HgTi2 (I4/mmm) by r2SCAN+SOC => volume 17.9 Å³/atom
BaO4 (C2) by r2SCAN meta-GGA => elastic constant (C11) 102 GPa, elastic constant (C12) 35.6 GPa, elastic constant (C13) 34.5 GPa, elastic constant (C22) 57.6 GPa, elastic constant (C23) 19.1 GPa, elastic constant (C33) 49.4 GPa
FeMnO6Ti2 (P1) by r2SCAN+U => shear modulus 69.0 GPa, Young's modulus 183 GPa, Poisson ratio 0.33, density 4.66 g/cm³, hydrostatic bulk modulus 176 GPa, universal anisotropy index 0.37
CCsFO3Sr (P-6m2) by r2SCAN meta-GGA => lowest optical phonon at the zone centre (negative if imaginary) 91.48 cm⁻¹
CdO2Rb2 (Pbcn), electrons as charge carriers by HSE06 + spin-orbit coupling => highest power factor over relaxation time (300 K) 2.6 ×10¹⁰ W/(m K² s), highest power factor over relaxation time (600 K) 7.1 ×10¹⁰ W/(m K² s), highest power factor over relaxation time (900 K) 13 ×10¹⁰ W/(m K² s)
CaCuGa2Zn (I-4m2) by r2SCAN meta-GGA => mean Bader basin volume (Ca) 14.2 Å³, mean Bader basin volume (Cu) 17.5 Å³, mean Bader basin volume (Zn) 17.4 Å³, mean Bader basin volume (Ga) 20.9 Å³
ordered TiGe0.125Si0.875 (P-1), temp. 600 K by r2SCAN meta-GGA => median free path (heat carriers) 36 nm, median speed (heat carriers) 4.2 km/s, median lifetime (heat carriers) 7.5 ps
C13H14O2S2 (P-1) by r2SCAN+rVV10 => mean Bader basin volume (C) 10.1 Å³, mean Bader basin volume (H) 6.1 Å³, mean Bader basin volume (O) 17.8 Å³, mean Bader basin volume (S) 24.4 Å³
CdAlSiN3 (P21) by DFT (PBEsol) => transverse speed of sound in a polycrystal 4.433 km/s, elastic Debye temperature 654.8 K
hexagonal InO3Y (P6_3cm), N replacing O, Wyck. 4b, frac. coords. 1/3 2/3 0.24 by r2SCAN with HSE06 band edges => zero phonon line (hole capture at charge -1) 1.96 eV, relaxation energy (hole capture at charge -1) 0.98 eV, mean phonon energy (hole capture at charge -1) 40 meV, lower bound on the Huang Rhys factor (hole capture at charge -1) 24.5, classical barrier to nonradiative capture (hole capture at charge -1) 0.25 eV, emission peak if radiative (hole capture at charge -1) 0.98 eV
LuNaO2 (R-3m) by r2SCAN+rVV10 => bulk modulus 102 GPa
SiVZr (P4/nmm) by r2SCAN meta-GGA => reflectance (450 nm) 55 %, reflectance (550 nm) 56 %, reflectance (633 nm) 56 %, reflectance (650 nm) 57 %
AsPSnZn (I2_12_12_1), temperature: 300, mass of: Sn, mass: 28.1 by Boltzmann equation in r2SCAN, with Sn's mass set to 28.1 => share of the lattice thermal conductivity that is tunnelling between modes at 300 K by the Boltzmann equation in r2SCAN, with one element's mass changed 0.50 %, share of the heat-carrying phonons' scattering that is by four-phonon collisions at 300 K by the Boltzmann equation in r2SCAN, with one element's mass changed 8.1 %, free path beyond which half of the heat is carried at 300 K by the Boltzmann equation in r2SCAN, with one element's mass changed 261.7 nm, lattice thermal conductivity along a at 300 K by the Boltzmann equation in r2SCAN, with one element's mass changed 16.01 W/(m K), lattice thermal conductivity along b at 300 K by the Boltzmann equation in r2SCAN, with one element's mass changed 16.47 W/(m K), lattice thermal conductivity along c at 300 K by the Boltzmann equation in r2SCAN, with one element's mass changed 14.79 W/(m K)
ZrTiCN (R3m) by r2SCAN meta-GGA => interband ε2 (0.5 eV) 14, interband ε2 (0.75 eV) 4.1, interband ε2 (1 eV) 4.9, interband ε2 (1.25 eV) 4.6, interband ε2 (1.5 eV) 4.0, interband ε2 (2 eV) 3.8
Ba5Au2Sn (I4/mcm) by r2SCAN meta-GGA => states at the Fermi level 0.76 per eV per atom
Sr2MgOsO6 (I4/m) by r2SCAN meta-GGA => rms displacement along one axis at 298 K (Sr) 0.088 Å, rms displacement along one axis at 298 K (Mg) 0.066 Å, rms displacement along one axis at 298 K (Os) 0.054 Å, rms displacement along one axis at 298 K (O) 0.098 Å